Simulation summary

We ran r2SCAN meta-GGA on Pd8BBi2 in No. 12 and found that its interband ε2 averaged over 800–2500 nm is 41.

When Ca6RuO8 in No. 225 is calculated with r2SCAN meta-GGA, the phonon free energy at 50 K is 59 meV per atom, the phonon free energy at 100 K is 58 meV per atom, the phonon free energy at 200 K is 50 meV per atom, the phonon free energy at 298 K is 34 meV per atom, the phonon free energy at 600 K is -52 meV per atom and the phonon free energy at 1000 K is -224 meV per atom.

We ran r²SCAN+rVV10 on LiY(BH4)4 in P-42m and found that its mass density is 1.24 g/cm3.

When KZn(HSO4)(SO4)·2H2O in P1 is calculated with r2SCAN meta-GGA, the energy above the hull (EAH) is 3 meV per atom, the cohesive energy Ec is 4.00 eV per atom and the mass density is 2.70 g/cm3.

When C7H4O2ClF in P-1 is calculated with r²SCAN+rVV10, the average net Bader charge per C atom is 0.33 e, the average net Bader charge per H atom is 0.25 e, the average net Bader charge per O atom is -1.24 e, the average net Bader charge per Cl atom is -0.19 e and the average net Bader charge per F atom is -0.69 e.

When Ga6N2P3As in P3m1 is calculated with GGA-PBEsol, the E_form is -0.22 eV per atom.

When Ba2Sr6IrPd in No. 225 is calculated with r2SCAN meta-GGA, the bulk modulus under hydrostatic loading is 20.1 GPa.

We ran HSE06+SOC on electrons in BiAlTeO6 in No. 149 and found that its peak τ-scaled power factor σS²/τ at room temperature is 4.9 ×10¹⁰ W/(m K² s), its peak τ-scaled power factor σS²/τ at 600 K is 16 ×10¹⁰ W/(m K² s) and its peak τ-scaled power factor σS²/τ at 900 K is 28 ×10¹⁰ W/(m K² s).

We ran HSE06 hybrid DFT on a neutral Zn monovacancy (site 1 of 3) in Cd3Zn3S4Te2 in No. 8 (36-atom cell) (remark: doubtful) and found that its calculated max. energy gap near EF is 0.968 eV and its calculated gap between the highest occupied and lowest unoccupied levels is 0.968 eV.

We ran r²SCAN+SOC on K4ZnAs2 in No. 166 (remark: The undoped crystal's own electrons and holes change the coefficient by 10 μV/K or more up to 10¹⁸ per cm³ at 900 K, and the second set's often at heavier doping and lower temperature too. Those values hang on the gap, and on giving electrons and holes the same relaxation time. r2SCAN usually makes a gap too narrow. HSE06 gives these bands a gap of 1.41 eV) and found that its undoped conductivity σ divided by scattering time τ at 900 K is 0.013 ×10¹⁸ per Ω m s.

When ZnVP2O7 in P-1 is calculated with r²SCAN+U shifted to the HSE06 gap, the refractive index n for 589 nm light polarised at 38° to the c axis is 1.71, the real part of the refractive index at 589 nm with the electric field 30° off the b axis is 1.74 and the 589 nm refractive index along an indicatrix axis inclined at 33° to a is 1.76.

We ran r²SCAN+rVV10 on Ni(111) on SnO2(100) (rutile type) and found that its interfacial distance is 1.31 Å.